| Formula | Space group | Case | Functional | Remark | Result |
|---|---|---|---|---|---|
| orthorhombic Co<sub>3</sub>Sc<sub>3</sub>Zn<sub>8</sub> | Immm, orthorhombic | - | r²SCAN | - | Bader volume averaged over Sc sites 11.7 Å^3; Bader volume averaged over Co sites 13.9 Å^3; Bader volume averaged over Zn sites 17.0 Å^3 |
| Bi<sub>2</sub>TeO<sub>6</sub>(010)/BaO(100) interface | - | - | r2SCAN+rVV10 with HSE06 band edges | - | valence band offset ΔE<sub>v</sub> (positive if lower in BaO) -0.808 eV; conduction band offset ΔE<sub>c</sub> (positive if lower in BaO) -1.07 eV |
| hexagonal Be<sub>3</sub>O<sub>4</sub>Sr | P-62c, hexagonal | - | an optimally tuned hybrid (PBE-based, with a spin-orbit correction) | - | theoretical energy difference ΔE<sub>g</sub> between the smallest direct and fundamental band gaps using the optimally tuned (OT) hybrid 0.00 eV |
| hexagonal Al<sub>3</sub>CoGe<sub>2</sub>Sc<sub>3</sub> | P-62m, hexagonal | - | TM | - | average volume per atom 16.5 Å³ per atom |
| Ru2Si3 | Pbcn | - | r²SCAN | - | mean Bader charge on ruthenium atoms -0.96 e; mean Bader charge on silicon atoms 0.64 e |
| cubic molybdenum trifluoride | Pm-3m, cubic | - | GW (G₀W₀@r2SCAN) | - | theoretical electronic band gap 5.13 eV |
| hexagonal Al<sub>12</sub>Ca<sub>2</sub>Pd<sub>7</sub> | P-6, hexagonal | - | r²SCAN | - | bulk modulus B<sub>0</sub> 112 GPa |
| monoclinic Ir<sub>2</sub>La<sub>5</sub>Ru | Cm, monoclinic | - | r²SCAN | - | average imaginary part of the interband relative permittivity (800–2500 nm) 32 |
| La2Zr2O7 | C2/m | +3% biaxial strain in the (001) plane | r²SCAN | doubtful | harmonic average of the effective mass of holes over crystal directions 1.968 m0 |
| InSb | Cmcm | at 2 GPa | r²SCAN | - | longest Sb bond length in the first coordination shell 3.771 Å; ΔV/V<sub>0</sub> -5.789 % |
| Na4Ge2Se5 | P-1 | neutral Se vacancy | r2SCAN+rVV10 | - | total magnetic moment change ΔM upon vacancy formation 0.00 Bohr magnetons |
| monoclinic Ag<sub>3</sub>F<sub>7</sub>Mn | Cm, monoclinic | - | r2SCAN+U | - | net magnetic moment μ 0.00 μB/atom |